Computed values

CuZn8 [I4/mmm, tetragonal]
functional: r2SCAN
interband imaginary permittivity ε″ at 3 eV: 4.7
interband imaginary permittivity ε″ at 5 eV: 3.0